Computed values

| Formula | Space group | System | Theory | Remark | Result |
|---|---|---|---|---|---|
| rock salt PbTe | - | electrons in the conduction band | HSE06+SOC | - | thermopower S with 1e+18 carriers/cm³ at 900 K -31 μV/K; thermopower S with 1e+19 carriers/cm³ at 900 K -130 μV/K; thermopower S with 1e+20 carriers/cm³ at 900 K -123 μV/K |
| K3VO(CO3)(O2)2 | Cm | holes | HSE06+SOC | The holes are so heavy that they may hop rather than move in bands, which the calculation assumes | thermopower S with 1e+18 carriers/cm³ at 900 K 820 μV/K; thermopower S with 1e+19 carriers/cm³ at 900 K 622 μV/K; thermopower S with 1e+20 carriers/cm³ at 900 K 423 μV/K; thermopower S with 1e+21 carriers/cm³ at 900 K 221 μV/K |
| La2Ag2O2TeSe | P4mm | electrons | HSE06+SOC | - | thermopower S with 1e+18 carriers/cm³ at 900 K -489 μV/K; thermopower S with 1e+19 carriers/cm³ at 900 K -295 μV/K; thermopower S with 1e+20 carriers/cm³ at 900 K -130 μV/K |
| orthorhombic RhLi3H4 | Cmcm | p-type carriers | r²SCAN+SOC | The undoped crystal's own electrons and holes change the coefficient by 10 μV/K or more up to 10¹⁹ per cm³ at 600 K and up to 10²⁰ at 900 K, and the second set's often at heavier doping and lower temperature too. Those values, of which some even have their sign reversed, hang on the gap, and on giving electrons and holes the same relaxation time. r2SCAN usually makes a gap too narrow. HSE06 gives these bands a gap of 1.00 eV | thermopower S with 1e+18 carriers/cm³ at 900 K -25 μV/K; thermopower S with 1e+19 carriers/cm³ at 900 K 122 μV/K; thermopower S with 1e+20 carriers/cm³ at 900 K 332 μV/K; thermopower S with 1e+21 carriers/cm³ at 900 K 145 μV/K |